DFT results

[DFT (r2SCAN)] V3SiC [Cmcm, no. 63]: heat capacity at constant pressure at 300 K = 100.5 J/(mol K), specific heat at 300 K = 0.520 J/(g K), electrons part of heat capacity = 2.0 J/(mol K)
[DFT (r2SCAN)] Zr5ZnSb3 [P63/mcm]: heat capacity at constant pressure at 300 K = 219.6 J/(mol K), specific heat at 300 K = 0.248 J/(g K), electrons part of heat capacity = 2.7 J/(mol K)
[DFT (r2SCAN)] epsilon-Ti2N [P42/mnm, no. 136]: heat capacity at constant pressure at 300 K = 59.4 J/(mol K), specific heat at 300 K = 0.540 J/(g K), electrons part of heat capacity = 0.9 J/(mol K)
[DFT (r2SCAN)] V2P [Pnma, no. 62]: heat capacity at constant pressure at 300 K = 66.3 J/(mol K), specific heat at 300 K = 0.499 J/(g K), electrons part of heat capacity = 1.5 J/(mol K)